DFT results

At the r2SCAN+U level, Ni2O3 [P2_1/m, monoclinic] (remark: the magnetic order is undecided) shows a total spin moment per formula unit of 2.0 μB.

At the DFT (r2SCAN) level, antifluorite Li2Te shows a total spin moment per formula unit of 0.00 μB.

According to DFT-PBEsol, W4VN5 [I4/m, tetragonal] (remark: another spin order may be lower) has a total spin moment per formula unit of 2.15 μB.

At the r2SCAN+U level, Ba2CdMnO4 [P3_121, trigonal] shows a total spin moment per formula unit of 0.00 μB.

At the DFT (r2SCAN) level, BaTlSn [P3m1, trigonal] shows a total spin moment per formula unit of 0.00 μB.

At the r2SCAN+rVV10 level, Rb2AgNp3S8 [P1, triclinic] shows a total spin moment per formula unit of 8.00 μB.

At the DFT (r2SCAN) level, rutile-type IrO2 shows a total spin moment per formula unit of 0.00 μB.

At the r2SCAN+rVV10 level, PtP2S6 [C2, monoclinic] shows a total spin moment per formula unit of 0.00 μB.

At the DFT (r2SCAN) level, Mn6AuGaC2 [P4/mmm, tetragonal] (remark: another spin order may be lower) shows a total spin moment per formula unit of 18.45 μB.

According to DFT (r2SCAN), Ni5Pd3 [P4/mmm] has a total spin moment per formula unit of 5.10 μB.

At the DFT (r2SCAN) level, Cr3PdB3 [Cmcm, orthorhombic] shows a total spin moment per formula unit of 0.00 μB.

According to DFT-PBEsol, FeCoNi2 [I4/mmm, tetragonal] has a total spin moment per formula unit of 5.64 μB.